Simulation summary

Task: estimate the r²SCAN+rVV10 result for C₁₂H₉Cl₃N₂Sn (P-1).
Answer: unit cell volume (54 atoms) 678.8 Å³

Task: estimate the SevenNet-0+D3(BJ) (machine-learned potential) result for Rb₃Cs₃O₂Br₂ (Fmmm).
Answer: unit cell volume 1429 Å³ and number of formula units Z 4

Task: estimate the DFT-r2SCAN result for Fe₃Y₂Ge₅ (Ibam).
Answer: unit cell volume (Z = 4) 664.8 Å³

Q: What does PBEsol+U give for MoFr₂OI₅ (I4mm) (remark: not the ground state)?
A: The unit cell volume (Z = 2) is 743.4 Å³ and the volume per atom is 41.30 Å³.

Q: What does optB88-vdW give for AuIF₆ (Fm-3m)?
A: The unit cell volume is 709.4 Å³ and the number of atoms in the cell is 32.

Q: What does PET-OMat-S (machine-learned potential) give for CuAg (P3m1)?
A: The unit cell volume is 59.97 Å³, the number of formula units Z is 2 and the volume per atom is 14.99 Å³.

Q: What does r²SCAN+U give for tetragonal calcium tungstate?
A: The unit cell volume (24 atoms) is 311.8 Å³.

Q: What does rigid-ion Morse (force field) give for pyrite-type tin dioxide (Pa-3)?
A: The unit cell volume (Z = 4) is 133.3 Å³.